r²SCAN run on thorium palladium carbide (Th6PdC4) in Cmcm finished: D_calc = 10.89 g/cm3, energy above the convex hull of competing phases = -10 meV per atom, cohesive energy (E_coh) = 6.86 eV atom⁻¹, N(EF) = 0.73 per eV per atom
a learned potential run on amorphous aluminum silicon yttrium titanium oxynitride (Al0.42Si0.36Y0.15Ti0.07O1.025N0.46) finished: mass density ρm = 3.317 g/cm3, atomic number density ρ0 = 81.405 atoms/nm³, mean cation coordination number = 4.577
r²SCAN run on CrNb11N6 in Cm finished: D_calc = 8.06 g/cm3, energy above the convex hull of competing phases = 53 meV per atom, cohesive energy (E_coh) = 6.69 eV atom⁻¹, N(EF) = 0.41 per eV per atom
r²SCAN run on Ir2NiAu2 intermetallic in R-3m finished: D_calc = 18.64 g/cm3, average nearest-neighbor distance = 2.649 angstrom, cell parameter a = 2.782 angstrom, length of lattice vector c = 33.39 angstrom, mean bond length between the Au site and its 12 nearest neighbours = 2.777 angstrom
r²SCAN run on GdBiTaV5O18 in P1 finished: D_calc = 4.42 g/cm3, energy above the convex hull of competing phases = 76 meV per atom, cohesive energy (E_coh) = 6.01 eV atom⁻¹
r²SCAN run on palladium silicide (PdSi3) in Cmc21 finished: D_calc = 4.47 g/cm3, energy above the convex hull of competing phases = 55 meV per atom, cohesive energy (E_coh) = 4.73 eV atom⁻¹, N(EF) = 0.07 per eV per atom
r2SCAN+rVV10 run on ordered Hf0.5Zr0.5Cl4 in C2 finished: D_calc = 3.53 g/cm3, energy above the convex hull of competing phases = 21 meV per atom, cohesive energy (E_coh) = 4.46 eV atom⁻¹
r²SCAN run on HoAu2Zn9 intermetallic in I41/amd finished: D_calc = 9.94 g/cm3, energy above the convex hull of competing phases = 4 meV per atom, N(EF) = 0.22 per eV per atom